Simulation summary

Crystal & Symmetry & Functional & Result \\
\hline
Be1 Se1 Te2 Zn2 & Cmc2$_1$ & r²SCAN+rVV10 & volume of the unit cell (Z = 4) 577.2 Å³; volume per atom 24.05 Å³ \\
Be1 O2 Sr1 & I$\bar{4}$2d & r²SCAN & conventional cell volume 179.8 Å³; number of atoms in the cell 16 \\
Nd8Cr7IrO24 & P-1 & r²SCAN+U & unit cell volume (40 atoms) 467.2 Å³ \\
Bi2 Ge1 Te4 & R$\bar{3}$m & r²SCAN+rVV10 & conventional cell volume (hexagonal axes) 681.7 Å³; number of atoms in the cell 21; volume per atom 32.46 Å³ \\
zinc-blende GaP & F-43m & GGA-PBE & conventional cell volume (Z = 4) 166.7 Å³ \\
Au1 Be2 Ru1 & Fm$\bar{3}$m & r²SCAN & volume of the conventional unit cell 180.6 Å³; number of atoms in the cell 16 \\
B1 C1 Pd4 & I422 & PET-OMat-S (machine-learned potential) & volume of the unit cell 144.2 Å³; number of formula units Z 2 \\
ordered Sn$_{0.25}$Si$_{0.75}$ & P2/m & PET-OMat-S (machine-learned potential) & unit cell volume 190.8 Å³; number of atoms in the cell 8 \\
CaCoNiGe2 & I-4m2 & GGA-PBEsol & unit cell volume 158.9 Å³; number of formula units Z 2 \\
Al3 Ni2 & I4/mmm & HSE03 & unit-cell volume 125.4 Å³; number of atoms in the cell 10 \\
MgCdZn3Se5 & Imm2 & GGA-PBEsol & conventional cell volume (20 atoms) 484.7 Å³; volume per atom 24.23 Å³ \\
N2 W1 Zr1 & P$\bar{6}$ & GGA-PBE & cell volume 142.5 Å³; number of atoms in the cell 12 \\
RuB (ruthenium monoboride) & P6$_3$/mmc & r²SCAN & unit cell volume (4 atoms) 40.32 Å³ \\
Zr3Pt3Sb4 & I-43d & HSEsol & volume of the conventional unit cell (Z = 4) 812.4 Å³ \\
Hf3In & Pm-3n & PET-OMAD-S (machine-learned potential) & unit-cell volume (Z = 2) 168.8 Å³ \\
Ac1 N1 Rh1 & P4/mmm & r²SCAN & unit cell volume 58.65 Å³; number of atoms in the cell 3; volume per atom 19.55 Å³ \\